Simulation summary

rhombohedral La₃MgFe₈ [R3m]; r2SCAN; La 5d partial density of states at the Fermi level per eV per La atom 0.48; La 4f partial density of states at the Fermi level per eV per La atom 0.078; Fe 3d partial density of states at the Fermi level per eV per Fe atom 0.71
rhombohedral Ho₂Th(101̄1) surface [R3̄m]; r2SCAN; E_surf 1.1 J m⁻²
β-Ga2Se3 [Cc], Se vacancy, site 4a at 0.13 0.41 0.36; DD-RSH-CAM (remark: further charges may be stable); (+2/0) defect level above the top of the valence band 0.47 eV; (+2/0) defect level below the bottom of the conduction band 2.05 eV; (0/-2) defect level above the top of the valence band 2.19 eV; (0/-2) defect level below the bottom of the conduction band 0.33 eV
Pnma IrSi(011) on I41/a BaMoO4(101); r²SCAN+rVV10 (remark: this method failed a lab check: work of separation); work of interfacial separation 0.829 J m⁻²
WPt6Ti5 [Cmmm]; PBEsol; min. optical phonon freq. at Γ (imag. as negative) 73.32 cm^-1
tetragonal Ti₂Rh₂BiAs [P4̄m2]; r²SCAN+D3(BJ); min. optical phonon freq. at Γ (imag. as negative) 96.57 cm^-1
monoclinic K₂TlAs [P2₁/m]; r²SCAN+rVV10; bulk elastic modulus 18 GPa
orthorhombic Ba₂SrAs₄ [Fdd2], O(As), 16b site (0.09, 0.33, 1.0); r²SCAN+rVV10 with HSE06 band edges (remark: further charges may be stable); (+1/-1) defect level above the top of the valence band 0.68 eV; (+1/-1) defect level below the bottom of the conduction band 0.50 eV
trigonal InGeO₃ [P3̄1m], Sn(Ge), 1 in every 6 substituted; r2SCAN; a-axis length 5.359 Å; unit-cell edge length c 6.063 Å; average distance from the impurity site to the 3 nearest atoms 1.977 Å; relative change in volume per atom 2.928 %
monoclinic Cs₂ZrMo₃O₁₂ [C2/c]; r2SCAN; computed Eg 4.1 eV
monoclinic Sr₆Te₅ [C2/m]; HSE06; computed Eg 0.6 eV
orthorhombic CaCoGe₂ [Cmcm]; r2SCAN; mean ε2 over 800–2500 nm (interband only, no Drude term) 25
cubic Sc₄P₃S [Pm3̄m]; r2SCAN; computed Eg 0.0 eV
monoclinic C₇H₁₃N₃O₃ [P2₁]; r²SCAN+rVV10; valence-band separation Ev1 − Ev2 0.00 eV
half-Heusler ScPdBi [F-43m], at 600 K; r2SCAN; ω at 50% κph accumulation 41 cm^-1; ω at 90% κph accumulation 83 cm^-1
triclinic Pd₂Au₃Zn [P1̄]; r2SCAN; DOS at EF 0.33 per eV per atom
I4₁/amd YPO₄(110) grown on R3̄m YOF(0001); r²SCAN+rVV10; work of interfacial separation 0.649 J m⁻²; shortest nearest-neighbour distance across the interface 2.15 Å; interface dipole 1.09 eV
tetragonal CaSiP₂ [P4₁2₁2], Co(Si); the study of a defect (r²SCAN, against HSE06's band edges); defect formation energy (DFE) with EF at the center of the band gap, under defect-favoring growth conditions 2.91 eV
hexagonal Y₃CuGeSe₇ [P6₃]; HSE06; high-frequency dielectric constant 7.89; refr. index 2.81; double refraction 0.013; optical reflectivity at photon energies below Eg 0.226; electronic polarizability αe 46.9 Å³ per formula unit
monoclinic Ni₂CoS₆ [C2/m]; r²SCAN+rVV10; Ni 3d partial density of states at the Fermi level per eV per Ni atom 0.12; Co 3d partial density of states at the Fermi level per eV per Co atom 0.50; S 3p partial density of states at the Fermi level per eV per S atom 0.27
monoclinic Cd₂ZnSe₃ [Cc]; r²SCAN+rVV10; ρ_calc 5.56 g/cm³; energy above the convex hull of competing phases 5 meV per atom; crystal binding energy relative to isolated atoms 2.83 eV/atom
hexagonal ordered Cs₂.₅Na₀.₅As [P6₃/mmc]; r²SCAN+SOC; r2SCAN gap with SOC 0.27 eV
In2Pa2S5 [Cmce]; r²SCAN+rVV10; absolute value of the spin moment μS at the Pa site (SOC included) 0.68 Bohr magnetons; total ms (with SOC) 1.85 μB per formula unit
triclinic Rb₃Pr₃P₄S₁₆ [P1̄], V(Rb), Wyck. 2i, x/a = 0.11, y/b = 0.19, z/c = 0.25; r²SCAN+rVV10 with HSE06 band edges (remark: further charges may be stable); unpaired electron number in the q = 0 state 1; unpaired electron number in the q = -1 state 0.00
tetragonal Ag₄Au₅Sn [P4/mmm]; r2SCAN (remark: elastically unstable); ρ_calc 13.9 g/cm³
cubic calcium metatantalate [Pm3̄], conduction electrons; r²SCAN+SOC; Seebeck coefficient α for a doping density of 1e+18/cm³ at 900 K -684 μV K⁻¹; Seebeck coefficient α for a doping density of 1e+19/cm³ at 900 K -486 μV K⁻¹; Seebeck coefficient α for a doping density of 1e+20/cm³ at 900 K -293 μV K⁻¹; Seebeck coefficient α for a doping density of 1e+21/cm³ at 900 K -131 μV K⁻¹
Ti4C2PS [P-6m2]; r2SCAN; ρ_calc 4.616 g/cm³; avg. NN distance rNN 2.250 Å; a-axis length 3.196 Å; unit-cell edge length c 11.33 Å; mean distance d_avg of the 3 nearest atoms from the Ti site 2.168 Å
monoclinic In₃GaP₂Sb₂ [Cm]; SG4; min. optical phonon freq. at Γ (imag. as negative) 29.12 cm^-1
Ta₂Co/GaP(100) contact; r²SCAN with HSE06 band edges (remark: this method failed its lab check); electron barrier height 1.07 eV; hole barrier height 1.16 eV
monoclinic Ca₂PtRhO₆ [C2/m]; r2SCAN; magnetic moment per atom 0.0 μ_B/atom
C12H8Cl2MnN4 [P21/c]; r²SCAN+rVV10; valence-band separation Ev1 − Ev2 within the VBM spin channel 0.00 eV
Cd4SnSe5 [R-3m]; MACE-MPA-0 (machine-learned potential); min. optical phonon freq. at Γ (imag. as negative) 25.13 cm^-1